Computed values

According to r²SCAN+rVV10, monoclinic BaCaNi (No. 12) has a net magnetic moment of 0.1 μB per formula unit. At the r²SCAN+U level, TiTcO4 (I41md) shows a net magnetic moment of 0.00 μB per formula unit. According to r²SCAN, cubic Sr3CdO4 (No. 221) has a net magnetic moment of 0.00 μB per formula unit. According to PBE+U, monoclinic Ba3Ti4Mn2O15 (No. 12) has a net magnetic moment of 0.00 μB per formula unit. At the LDA (VWN) level, A15 V3Ga (Pm-3n) (remark: doubtful) shows a net magnetic moment of 0.00 μB per formula unit. According to M05-2X, rhombohedral LiFeO3 (No. 148) has a net magnetic moment of 0.00 μB per formula unit. At the r²SCAN+rVV10 level, cubic Mg3Zr3N (No. 227) (remark: the magnetic order is undecided) shows a net magnetic moment of 1.01 μB per formula unit. According to r²SCAN+U, rhodochrosite (MnCO3) (R-3c) (remark: in its own antiferromagnetic order) has a net magnetic moment of 0.00 μB per formula unit. According to r²SCAN+rVV10, orthorhombic CsBiZrS4 (No. 26) has a net magnetic moment of 0.00 μB per formula unit. According to r²SCAN, trigonal LaRhSbO6 (No. 149) (remark: the magnetic order is undecided) has a net magnetic moment of 1.00 μB per formula unit. According to HSEsol, B2 DyAl (remark: other calculations of this phase find no net moment) has a net magnetic moment of 4.96 μB per formula unit. According to PBE+U, monoclinic Ba3NiRuO6 (No. 15) has a net magnetic moment of 0.00 μB per formula unit. At the r²SCAN+rVV10 level, triclinic Sr2Ni5O10Br2 (No. 2) (remark: the magnetic order is undecided) shows a net magnetic moment of 0.00 μB per formula unit. At the HSE level, FeGaO4 (P21/c) (remark: not the ground state) shows a net magnetic moment of 3.0 μB per formula unit. According to r²SCAN+rVV10, Mg2MnN2 (C2/m) has a net magnetic moment of 0.00 μB per formula unit. According to r²SCAN+rVV10, tetragonal BaThSbS (No. 129) has a net magnetic moment of 0.00 μB per formula unit.